Crystal & Space group & Functional & Result \\
\hline
orthorhombic UPtGe & Imm2 & r²SCAN & interband ε$_2$ at 0.5 eV 62; interband ε$_2$ at 0.75 eV 37; interband ε$_2$ at 1 eV 29; interband ε$_2$ at 1.25 eV 24; interband ε$_2$ at 1.5 eV 24; interband ε$_2$ at 2 eV 21 \\
monoclinic Sc$_5$S$_2$ & C2/c & r²SCAN & interband ε$_2$ at 0.5 eV 56; interband ε$_2$ at 0.75 eV 40; interband ε$_2$ at 1 eV 28; interband ε$_2$ at 1.25 eV 22; interband ε$_2$ at 1.5 eV 16; interband ε$_2$ at 2 eV 12 \\
monoclinic Hf$_2$Pt$_4$Zn$_3$ & C2/m & r²SCAN & interband ε$_2$ at 3 eV 16; interband ε$_2$ at 5 eV 10 \\
Ti4N5 & I4/m & r²SCAN & interband ε$_2$ at 0.5 eV 23; interband ε$_2$ at 0.75 eV 10; interband ε$_2$ at 1 eV 4.9; interband ε$_2$ at 1.25 eV 3.4; interband ε$_2$ at 1.5 eV 4.2; interband ε$_2$ at 2 eV 11 \\
MnPd6Ge & P4/mmm & r²SCAN & interband ε$_2$ at 3 eV 15; interband ε$_2$ at 5 eV 6.6 \\
tetragonal RhBi$_4$ & P4/nbm & r²SCAN+rVV10 & interband ε$_2$ at 0.5 eV 91; interband ε$_2$ at 0.75 eV 53; interband ε$_2$ at 1 eV 41; interband ε$_2$ at 1.25 eV 38; interband ε$_2$ at 1.5 eV 33; interband ε$_2$ at 2 eV 26 \\
cubic CaMgRh$_4$ & F$\bar{4}$3m & r²SCAN & interband ε$_2$ at 3 eV 11; interband ε$_2$ at 5 eV 5.4 \\
trigonal K$_3$Sr(BO$_3$)$_2$ & P$\bar{3}$m1 & r²SCAN & interband ε$_2$ at 0.5 eV 0.00; interband ε$_2$ at 0.75 eV 0.00; interband ε$_2$ at 1 eV 1.3; interband ε$_2$ at 1.25 eV 1.9; interband ε$_2$ at 1.5 eV 1.0; interband ε$_2$ at 2 eV 0.00 \\